Calculated properties

Ti$_6$CN$_5$ [P2/m] by DFT (PBEsol) => conventional cell volume (Z = 1) 112.6 Å³
ScSbSe [P4/nmm] by DFT (r2SCAN) => unit cell volume 138.4 Å³, number of atoms in the cell 6, volume per atom 23.06 Å³
Rb$_3$Zn$_4$As$_4$Br [P4/mmm] by DFT (PBEsol) => unit cell volume (Z = 1) 300.1 Å³, volume per atom 25.01 Å³
KZnBP$_2$O$_8$ [C2/c] by DFT (r2SCAN) => cell volume V (Z = 8) 1355 Å³
Cd3S2Te [P3m1] by Stillinger-Weber (force field) => volume of the unit cell 165.5 Å³, number of atoms in the cell 6
AuCu3-type ScPd$_3$ by SevenNet-0 (machine-learned potential) => volume of the conventional unit cell 64.70 Å³, number of formula units Z 1, volume per atom 16.18 Å³
BeCdGeS2O2 [C2] by MS0 => unit cell volume (Z = 2) 225.2 Å³
CsThBS$_4$ [P2$_1$/m] by r²SCAN+rVV10 => unit-cell volume 344.1 Å³, number of formula units Z 2
VMn$_2$Si$_2$P$_{10}$ [C2/c] by DFT (PBE) => unit-cell volume 885.6 Å³, number of formula units Z 4, volume per atom 14.76 Å³
Ti4ZnSn [Pmmn] by DFT (r2SCAN) => cell volume (12 atoms) 207.6 Å³, volume per atom 17.30 Å³
Eu$_2$NBr [R$\bar{3}$m] by DFT (r2SCAN) => unit-cell volume (hexagonal axes, 12 atoms) 269.6 Å³
CaNi2As2 [I4/mmm] by DFT (PBEsol) => cell volume (Z = 2) 159.9 Å³, volume per atom 15.99 Å³
NaCr$_4$VS$_8$ [Cm] by DFT (r2SCAN) => cell volume V (Z = 2) 506.2 Å³
AlPO4 [I-4] by PET-MAD-S 1.6 (machine-learned potential) => unit-cell volume (Z = 2) 185.4 Å³
TaNb$_2$N$_3$ [C2/m] by DFT (PBEsol) => cell volume V (24 atoms) 252.5 Å³
FePt [P4/nmm] by DFT-LDA => unit-cell volume (Z = 2) 52.16 Å³, volume per atom 13.04 Å³
face-centered cubic Rh by hybrid DFT (HSE06) => cell volume (4 atoms) 53.98 Å³, volume per atom 13.50 Å³
MoPt [Pmma] by EAM (force field) => cell volume V (Z = 2) 63.84 Å³, volume per atom 15.96 Å³
Ti$_4$Mn$_3$Cu [Pmmm] by DFT (r2SCAN) => unit cell volume 115.9 Å³, number of formula units Z 1
TlBaScF$_6$ [P312] by DFT (r2SCAN) => cell volume V 175.5 Å³, number of formula units Z 1, volume per atom 19.50 Å³
NaCl-type CaS by DFT (PBE) => volume of the unit cell 188.0 Å³, number of atoms in the cell 8
ordered Hg$_{0.5}$Zn$_{0.5}$O [R3m] by DFT (r2SCAN) => conventional cell volume (hexagonal axes, 24 atoms) 341.6 Å³
Ho2Pd3Sb2 [Pn-3m] by DFT (r2SCAN) => unit cell volume 297.1 Å³, number of formula units Z 2, volume per atom 21.22 Å³
ThUO$_4$ [P4/mmm] by DFT (r2SCAN) => unit cell volume (Z = 1) 84.96 Å³, volume per atom 14.16 Å³